First-principles data

Compound	Space group	Case	Theory	Result
LiFeP2O7	#4	-	r²SCAN+U	vibrational free energy F_vib at T = 50 K 94 meV per atom; vibrational free energy F_vib at T = 100 K 93 meV per atom; vibrational free energy F_vib at T = 200 K 87 meV per atom; vibrational free energy F_vib at T = 298 K 74 meV per atom; vibrational free energy F_vib at T = 600 K 6 meV per atom; vibrational free energy F_vib at T = 1000 K -136 meV per atom
cubic K2Sn2O3	-	-	HSEsol	enthalpy of formation -1.48 eV atom⁻¹
UCu4Ag	F-43m	-	r²SCAN	U spin moment magnitude (with SOC) 2.09 μB
RbNbO(AsO4)Cl	#129	-	r²SCAN	E_hull 10 meV per atom; atomization energy per atom 4.97 eV atom⁻¹; ρ_calc 3.53 g/cm³
NiPdAl2	#123	-	r²SCAN	reflectance at 450 nm 40 %; reflectance at 550 nm 29 %; reflectance at 633 nm 42 %; reflectance at 650 nm 48 %
Pd6AgGa	#123	-	r²SCAN	Bader volume averaged over Pd sites 15.6 Å^3; Bader volume averaged over Ag sites 15.1 Å^3; Bader volume averaged over Ga sites 11.7 Å^3
PuBr3Cl	Imma	-	r²SCAN+rVV10	minimum Pu–Br interatomic distance 2.66 angstrom; minimum Pu–Cl interatomic distance 2.69 angstrom
MgCd4Te5	#119	-	r²SCAN+rVV10	minimum Mg–Te interatomic distance 2.79 angstrom; minimum Cd–Te interatomic distance 2.82 angstrom
La3AcH8	Pm-3m	-	r²SCAN	real part of the dielectric function at 633 nm 3.5; optical dielectric constant (imaginary part, 633 nm) 10
La5Sb3	P63/mcm	(0001) surface, ending in 2 La over La3Sb3 and, on the other side, ending in La3Sb3 over 2 La	r²SCAN+rVV10	mean surface energy γ 0.91 J m-2; mean surface stress (f_xx + f_yy)/2 (tension positive) 0.8 N/m
BaZnAl2	#166	-	r²SCAN	C11 94.4 GPa; C12 23.6 GPa; C13 19.7 GPa; C33 69.7 GPa; C44 27.9 GPa; C14 13.6 GPa
YNiGa3	I-4m2	-	r²SCAN	colour parameter L* 74; colour parameter a* -1; colour coordinate b* -2; chroma C* 2